Calculated properties

Q: What does DFT-r2SCAN give for amorphous W80Mo20 (remark: a learned potential made the glass; some cells are partly ordered; this method failed its lab check)?
A: The total thermal conductivity (100 K) is 2.38 W/(m K), the total thermal conductivity (150 K) is 3.39 W/(m K), the total thermal conductivity (200 K) is 4.37 W/(m K), the total thermal conductivity (250 K) is 5.36 W/(m K), the total thermal conductivity (400 K) is 8.39 W/(m K) and the total thermal conductivity (500 K) is 10.5 W/(m K).